DFT results

crystal	symmetry	method	result
H₃GaO₃	P2₁/c	PET-OMat-S+D3(BJ) (machine-learned potential)	unit-cell volume 220.1 Å³; number of formula units Z 4
AuHf₂	I4/mmm	PBEsol	unit-cell volume (6 atoms) 118.7 Å³
FeCo2Sn	P4/mmm	r2SCAN	unit-cell volume 53.43 Å³; number of formula units Z 1
BiTaY₂O₈	I4̄m2	r2SCAN	unit-cell volume 363.5 Å³; number of atoms in the cell 24
Mo₂Ti₄KN₇	P3̄m1	r2SCAN	unit-cell volume 145.0 Å³; number of atoms in the cell 14
Cd3ZnS4	Cmmm	AM05	unit-cell volume 302.4 Å³; number of formula units Z 2
Pb2SnTiO6	P4mm	PBE	unit-cell volume 138.4 Å³; number of atoms in the cell 10
B₄C	Cm	r2SCAN+D3	unit-cell volume (30 atoms) 214.8 Å³